RaPtBiO6 in P312 | r²SCAN+rVV10 | electronic DOS in a window of about ±0.4 eV centered on the Fermi energy: 0.633 states/eV per atom
MgTi2Pd9 in P4/mmm, neutral Ti vacancy defect (VTi), 48-atom cell | HSE06 hybrid DFT | electronic DOS in a window of about ±0.4 eV centered on the Fermi energy: 0.528 states/eV per atom
CrSn12 in Im-3 | AM05 | electronic DOS in a window of about ±0.4 eV centered on the Fermi energy: 0.555 states/eV per atom | spin polarisation in the vicinity of the Fermi level: 2.96 % | maximum site-projected spin moment: 3.383 μ_B
CdCu5As2S6Se2 in P1, middle pair | HSE06 hybrid DFT | electronic DOS in a window of about ±0.4 eV centered on the Fermi energy: 0.191 states/eV per atom
HfNb2N3 in P-6m2, H-for-N substitution (HN) (site 1 of 3), 1 in 24 | r²SCAN+D3(BJ)-ATM | electronic DOS in a window of about ±0.4 eV centered on the Fermi energy: 0.292 states/eV per atom
Ni10Sn3 in P63/m, In substituting for Sn, 1 in 6 | r2SCAN meta-GGA | electronic DOS in a window of about ±0.4 eV centered on the Fermi energy: 1.145 states/eV per atom
La2Rh4GaAs3 in C222, Pd substituting for Rh (site 2 of 3), 1 in 12 | WC | electronic DOS in a window of about ±0.4 eV centered on the Fermi energy: 0.655 states/eV per atom
Zr5AlSb3 in P63/mcm, neutral Zr-on-Al antisite, 36-atom cell | DFT (PBEsol) | electronic DOS in a window of about ±0.4 eV centered on the Fermi energy: 0.563 states/eV per atom
L21 MnCo2Ge, Nb-for-Mn substitution (NbMn), 1 in 8 | r2SCAN meta-GGA | electronic DOS in a window of about ±0.4 eV centered on the Fermi energy: 0.285 states/eV per atom | spin polarisation in the vicinity of the Fermi level: 75.72 % | total spin magnetic moment of the cell: 38.01 μ_B | maximum site-projected spin moment: 3.356 μ_B
rutile-type IrO2 | WC | electronic DOS in a window of about ±0.4 eV centered on the Fermi energy: 0.471 states/eV per atom
MgTiCu4In2 in P4/mmm, Pd substituting for Cu, 1 in 16 | GAM | electronic DOS in a window of about ±0.4 eV centered on the Fermi energy: 0.372 states/eV per atom
Fe6Al2N in P4/mmm | DFT (PBEsol) | electronic DOS in a window of about ±0.4 eV centered on the Fermi energy: 0.896 states/eV per atom | spin polarisation in the vicinity of the Fermi level: -25.13 % | maximum site-projected spin moment: 2.207 μ_B
TiCo4Cu in F-43m, neutral Co antisite on the Ti site (CoTi), 24-atom cell | DFT (PBEsol) (remark: doubtful) | electronic DOS in a window of about ±0.4 eV centered on the Fermi energy: 1.242 states/eV per atom | spin polarisation in the vicinity of the Fermi level: -52.78 % | total spin magnetic moment of the cell: 21.44 μ_B | maximum site-projected spin moment: 1.850 μ_B
SrNi2Zn3 in P6/mmm, Co-for-Ni substitution (CoNi), 1 in 12 | r2SCAN meta-GGA | electronic DOS in a window of about ±0.4 eV centered on the Fermi energy: 0.496 states/eV per atom
Ti3Se4 in P6_3/m, Ge-for-Ti substitution (GeTi), 1 in 12 | r2SCAN meta-GGA | electronic DOS in a window of about ±0.4 eV centered on the Fermi energy: 0.631 states/eV per atom
ReW2MoSe8 in Imm2 | r²SCAN+D3(BJ) | electronic DOS in a window of about ±0.4 eV centered on the Fermi energy: 0.220 states/eV per atom
TaNi in P4/nmm, vanadium-for-Ta substitution, 1 in 16 | HSE06 hybrid DFT | electronic DOS in a window of about ±0.4 eV centered on the Fermi energy: 0.404 states/eV per atom
Nb2MoReSe8 in P3m1 | MS0 | electronic DOS in a window of about ±0.4 eV centered on the Fermi energy: 0.508 states/eV per atom
InBiSb in P63/mmc | r²SCAN+rVV10 | electronic DOS in a window of about ±0.4 eV centered on the Fermi energy: 0.504 states/eV per atom
ReMo3S2Se4Te2 in P3m1 | rev-vdW-DF2 | electronic DOS in a window of about ±0.4 eV centered on the Fermi energy: 0.246 states/eV per atom
UNi2Al3 in Cmmm, Zr-for-U substitution (ZrU), 1 in 6 | SOGGA11 (remark: doubtful: the cells may be in different spin or electronic states, so their differences needn't come from the stated change) | electronic DOS in a window of about ±0.4 eV centered on the Fermi energy: 1.005 states/eV per atom | maximum site-projected spin moment: 1.585 μ_B
Ni9In2Sb in P4/mmm, neutral In antisite on the Ni site (InNi) (site 4 of 4), 48-atom cell | DFT (PBEsol) | electronic DOS in a window of about ±0.4 eV centered on the Fermi energy: 0.918 states/eV per atom | total spin magnetic moment of the cell: 0.000 μ_B | maximum site-projected spin moment: 0.000 μ_B
Ag7Al in P-1 | r²SCAN+D3(BJ) | electronic DOS in a window of about ±0.4 eV centered on the Fermi energy: 0.260 states/eV per atom
ScHf3Al8 in Cm, Ga-for-Al substitution (GaAl) (site 2 of 4), 1 in 24 | r²SCAN+SOC | electronic DOS in a window of about ±0.4 eV centered on the Fermi energy: 0.329 states/eV per atom